Q: What does r2SCAN+rVV10 give for Ti<sub>3</sub>C<sub>2</sub>O<sub>2</sub> (space group P-3m1)?
A: The net moment is 0.00 μB/formula unit.

Task: estimate the DFT (r2SCAN) result for KGd<sub>5</sub>S<sub>6</sub> (space group C2/m).
Answer: net moment 7.10 μB/formula unit

Q: What does r2SCAN+rVV10 give for Bi<sub>2</sub>Mg<sub>10</sub>Te<sub>7</sub> (space group Imm2)?
A: The net moment is 0.00 μB/formula unit.

Q: What does DFT (r2SCAN) give for Al8SmSr (space group C2/m) (remark: 4f moments left out)?
A: The net moment is 0.00 μB/formula unit.

Task: estimate the r2SCANh result for Bi<sub>15</sub>AlZr<sub>8</sub>O<sub>40</sub> (space group P1).
Answer: net moment 0.00 μB/formula unit

Q: What does DFT (r2SCAN) give for UIrSi (space group Pnma)?
A: The net moment is 0.00 μB/formula unit.

Task: estimate the r2SCAN+rVV10 result for PrScCl<sub>6</sub> (space group P-6) (remark: 4f moments left out).
Answer: net moment 0.00 μB/formula unit

Task: estimate the DFT (r2SCAN) result for BaGa2TiO6 (space group R-3m).
Answer: net moment 0.00 μB/formula unit